Simulation summary

Formula	Space group	Method	Result
GdS$_{2}$	P2$_{1}$/c	r2SCAN	density-of-states mass of conduction electrons 0.43 m0; conduction-band effective DOS at 300 K 7e+18 per cm³; separation between the lowest conduction band and the next one of the same spin 0.98 eV; hole mass 0.42 m0; hole DOS mass m$_{dh}$ 2.0 m0; hole effective density of states (Nv) at 300 K 7.2e+19 per cm³
Rb$_{2}$Re$_{3}$S$_{6}$	C2/c	r2SCAN	density-of-states mass of conduction electrons 2.0 m0; conduction-band effective DOS at 300 K 7.3e+19 per cm³; energy separation to the next conduction band 0.03 eV; hole mass 1.4 m0; hole DOS mass m$_{dh}$ 1.5 m0; hole effective density of states (Nv) at 300 K 4.4e+19 per cm³
MnAlF$_{5}$	C2/c	r2SCAN+U	density-of-states mass of conduction electrons 0.59 m0; conduction-band effective DOS at 300 K 1.1e+19 per cm³; separation between the lowest conduction band and the next one of the same spin 0.81 eV; hole mass 18 m0; hole DOS mass m$_{dh}$ 13 m0; hole effective density of states (Nv) at 300 K 1.2e+21 per cm³
CdS2O7	P21/c	r2SCAN	density-of-states mass of conduction electrons 0.66 m0; conduction-band effective DOS at 300 K 1.4e+19 per cm³; energy separation to the next conduction band 0.50 eV; hole mass 7.2 m0; hole DOS mass m$_{dh}$ 10 m0; hole effective density of states (Nv) at 300 K 8e+20 per cm³
CuCdRhF$_{6}$	P4$_{2}$nm	r2SCAN	density-of-states mass of conduction electrons 2.7 m0; conduction-band effective DOS at 300 K 1.1e+20 per cm³; energy separation to the next conduction band 0.00 eV; hole mass 26 m0; hole DOS mass m$_{dh}$ 34 m0; hole effective density of states (Nv) at 300 K 4.9e+21 per cm³
SiO2	Pm-3m	r2SCAN	density-of-states mass of conduction electrons 0.77 m0; conduction-band effective DOS at 300 K 1.7e+19 per cm³; energy separation to the next conduction band 0.63 eV; hole DOS mass m$_{dh}$ 23 m0; hole effective density of states (Nv) at 300 K 2.8e+21 per cm³; ΔE(VB1–VB2) 0.00 eV
Li$_{3}$Mg$_{2}$MoO$_{6}$	C2/m	r2SCAN+U	density-of-states mass of conduction electrons 9.4 m0; conduction-band effective DOS at 300 K 7.3e+20 per cm³; separation between the lowest conduction band and the next one of the same spin 0.14 eV; hole mass 13 m0; hole DOS mass m$_{dh}$ 17 m0; hole effective density of states (Nv) at 300 K 1.7e+21 per cm³
Am$_{4}$OBr$_{6}$	P6$_{3}$mc	r2SCAN+rVV10	density-of-states mass of conduction electrons 0.17 m0; conduction-band effective DOS at 300 K 1.8e+18 per cm³; separation between the lowest conduction band and the next one of the same spin 0.57 eV; E$_{CBM}$(opposite spin) − E$_{CBM}$ 0.62 eV; hole mass 19 m0; hole DOS mass m$_{dh}$ 6.6 m0
Ba3Sr3As2P4	P-62m	r2SCAN+rVV10	density-of-states mass of conduction electrons 0.42 m0; conduction-band effective DOS at 300 K 6.8e+18 per cm³; energy separation to the next conduction band 0.46 eV; hole mass 0.92 m0; hole DOS mass m$_{dh}$ 1.5 m0; hole effective density of states (Nv) at 300 K 4.6e+19 per cm³
beta-SiB$_{3}$	-	r2SCAN	density-of-states mass of conduction electrons 1.1 m0; conduction-band effective DOS at 300 K 3e+19 per cm³; energy separation to the next conduction band 0.72 eV; hole mass 0.69 m0; hole DOS mass m$_{dh}$ 1.1 m0; hole effective density of states (Nv) at 300 K 2.8e+19 per cm³
AgCuF$_{3}$	P2$_{1}$/c	r2SCAN	density-of-states mass of conduction electrons 12 m0; conduction-band effective DOS at 300 K 1.1e+21 per cm³; separation between the lowest conduction band and the next one of the same spin 0.00 eV; hole mass 8.3 m0; hole DOS mass m$_{dh}$ 9.8 m0; hole effective density of states (Nv) at 300 K 7.7e+20 per cm³
C30H30N4O8	P-1	r2SCAN+rVV10	density-of-states mass of conduction electrons 4.0 m0; conduction-band effective DOS at 300 K 2e+20 per cm³; energy separation to the next conduction band 0.22 eV; hole DOS mass m$_{dh}$ 15 m0; hole effective density of states (Nv) at 300 K 1.4e+21 per cm³; ΔE(VB1–VB2) 1.29 eV
Ba$_{6}$HfO$_{8}$	Fm$\bar{3}$m	r2SCAN	density-of-states mass of conduction electrons 0.62 m0; conduction-band effective DOS at 300 K 1.2e+19 per cm³; energy separation to the next conduction band 0.27 eV; hole mass 1.8 m0; hole DOS mass m$_{dh}$ 4.4 m0; hole effective density of states (Nv) at 300 K 2.3e+20 per cm³
MgH$_{2}$Se$_{2}$O$_{8}$	P2$_{1}$/c	r2SCAN	density-of-states mass of conduction electrons 0.62 m0; conduction-band effective DOS at 300 K 1.2e+19 per cm³; energy separation to the next conduction band 1.14 eV; hole mass 4.2 m0; hole DOS mass m$_{dh}$ 4.6 m0; hole effective density of states (Nv) at 300 K 2.5e+20 per cm³
SrS3	Aea2	r2SCAN+rVV10	density-of-states mass of conduction electrons 1.5 m0; conduction-band effective DOS at 300 K 4.5e+19 per cm³; energy separation to the next conduction band 0.00 eV; hole mass 0.75 m0; hole DOS mass m$_{dh}$ 0.74 m0; hole effective density of states (Nv) at 300 K 1.6e+19 per cm³
LiGd$_{4}$CuO$_{8}$	Cmmm	r2SCAN	density-of-states mass of conduction electrons 3.7 m0; conduction-band effective DOS at 300 K 1.8e+20 per cm³; separation between the lowest conduction band and the next one of the same spin 3.81 eV; hole mass 1.3 m0; hole DOS mass m$_{dh}$ 3.4 m0; hole effective density of states (Nv) at 300 K 1.6e+20 per cm³
NaThCoH6	F-43m	r2SCAN	density-of-states mass of conduction electrons 0.73 m0; conduction-band effective DOS at 300 K 1.6e+19 per cm³; separation between the lowest conduction band and the next one of the same spin 0.50 eV; hole mass 2.5 m0; hole DOS mass m$_{dh}$ 4.3 m0; hole effective density of states (Nv) at 300 K 2.2e+20 per cm³
Na8Sb2Se	Immm	r2SCAN+rVV10	density-of-states mass of conduction electrons 0.14 m0; conduction-band effective DOS at 300 K 1.4e+18 per cm³; energy separation to the next conduction band 1.38 eV; hole mass 0.73 m0; hole DOS mass m$_{dh}$ 1.4 m0; hole effective density of states (Nv) at 300 K 4.1e+19 per cm³
CaTi$_{3}$(BO$_{3}$)$_{4}$	C2	r2SCAN+U	density-of-states mass of conduction electrons 24 m0; conduction-band effective DOS at 300 K 3e+21 per cm³; separation between the lowest conduction band and the next one of the same spin 0.00 eV; hole DOS mass m$_{dh}$ 24 m0; hole effective density of states (Nv) at 300 K 3e+21 per cm³; separation of the two highest valence bands in the VBM spin channel 0.02 eV
HgGaF$_{6}$	P$\bar{1}$	r2SCAN	density-of-states mass of conduction electrons 4.3 m0; conduction-band effective DOS at 300 K 2.3e+20 per cm³; separation between the lowest conduction band and the next one of the same spin 4.61 eV; E$_{CBM}$(opposite spin) − E$_{CBM}$ 3.51 eV; hole mass 4.9 m0; hole DOS mass m$_{dh}$ 9.3 m0
C10H16N8O3	I41	r2SCAN+rVV10	density-of-states mass of conduction electrons 12 m0; conduction-band effective DOS at 300 K 1.1e+21 per cm³; energy separation to the next conduction band 0.00 eV; hole mass 12 m0; hole DOS mass m$_{dh}$ 6.5 m0; hole effective density of states (Nv) at 300 K 4.1e+20 per cm³
magnesium zinc manganese oxide (MgZnMnO₄)	Imma	r2SCAN+U	density-of-states mass of conduction electrons 2.1 m0; conduction-band effective DOS at 300 K 7.9e+19 per cm³; separation between the lowest conduction band and the next one of the same spin 0.00 eV; hole mass 2.3 m0; hole DOS mass m$_{dh}$ 4.9 m0; hole effective density of states (Nv) at 300 K 2.7e+20 per cm³
Na$_{5}$InS$_{4}$	P2$_{1}$/m	r2SCAN	density-of-states mass of conduction electrons 0.32 m0; conduction-band effective DOS at 300 K 4.4e+18 per cm³; energy separation to the next conduction band 1.09 eV; hole mass 1.1 m0; hole DOS mass m$_{dh}$ 1.4 m0; hole effective density of states (Nv) at 300 K 4.4e+19 per cm³
Sr3Pr2UP6	C2/m	r2SCAN+rVV10	density-of-states mass of conduction electrons 8.3 m0; conduction-band effective DOS at 300 K 6.1e+20 per cm³; energy separation to the next conduction band 0.10 eV; hole mass 1.2 m0; hole DOS mass m$_{dh}$ 2.8 m0; hole effective density of states (Nv) at 300 K 1.2e+20 per cm³
RhGeTe$_{3}$	R$\bar{3}$	r2SCAN+rVV10	density-of-states mass of conduction electrons 1.1 m0; conduction-band effective DOS at 300 K 2.8e+19 per cm³; energy separation to the next conduction band 0.85 eV; hole mass 1.0 m0; hole DOS mass m$_{dh}$ 2.4 m0; hole effective density of states (Nv) at 300 K 9.3e+19 per cm³
CsHgNpTe$_{3}$	Cmcm	r2SCAN+rVV10	density-of-states mass of conduction electrons 0.24 m0; conduction-band effective DOS at 300 K 3e+18 per cm³; separation between the lowest conduction band and the next one of the same spin 0.54 eV; E$_{CBM}$(opposite spin) − E$_{CBM}$ 0.06 eV; hole mass 0.58 m0; hole DOS mass m$_{dh}$ 0.74 m0
MgIn$_{2}$O$_{4}$	P4$_{1}$22	r2SCAN	density-of-states mass of conduction electrons 0.25 m0; conduction-band effective DOS at 300 K 3.1e+18 per cm³; energy separation to the next conduction band 2.56 eV; hole mass 3.6 m0; hole DOS mass m$_{dh}$ 9.2 m0; hole effective density of states (Nv) at 300 K 7e+20 per cm³
LaCrO₄Br	C2/m	r2SCAN	density-of-states mass of conduction electrons 12 m0; conduction-band effective DOS at 300 K 1e+21 per cm³; energy separation to the next conduction band 0.00 eV; hole mass 1.2 m0; hole DOS mass m$_{dh}$ 8.2 m0; hole effective density of states (Nv) at 300 K 5.9e+20 per cm³
Ag$_{3}$AsSe$_{4}$	Pmn2$_{1}$	r2SCAN+rVV10	density-of-states mass of conduction electrons 0.15 m0; conduction-band effective DOS at 300 K 1.4e+18 per cm³; energy separation to the next conduction band 0.55 eV; hole mass 1.1 m0; hole DOS mass m$_{dh}$ 2.4 m0; hole effective density of states (Nv) at 300 K 9.4e+19 per cm³
RbKAu$_{2}$F$_{8}$	I$\bar{4}$	r2SCAN	density-of-states mass of conduction electrons 9.0 m0; conduction-band effective DOS at 300 K 6.7e+20 per cm³; energy separation to the next conduction band 0.06 eV; hole mass 26 m0; hole DOS mass m$_{dh}$ 31 m0; hole effective density of states (Nv) at 300 K 4.3e+21 per cm³
barium lead cerium oxide (Ba₂PbCeO₆)	R3̄	r2SCAN	density-of-states mass of conduction electrons 23 m0; conduction-band effective DOS at 300 K 2.8e+21 per cm³; energy separation to the next conduction band 0.04 eV; hole mass 1.4 m0; hole DOS mass m$_{dh}$ 7.3 m0; hole effective density of states (Nv) at 300 K 5e+20 per cm³
Cs$_{3}$Tl$_{3}$VBr$_{8}$	R$\bar{3}$m	r2SCAN+U+rVV10	density-of-states mass of conduction electrons 0.57 m0; conduction-band effective DOS at 300 K 1.1e+19 per cm³; separation between the lowest conduction band and the next one of the same spin 0.17 eV; hole mass 21 m0; hole DOS mass m$_{dh}$ 18 m0; hole effective density of states (Nv) at 300 K 1.9e+21 per cm³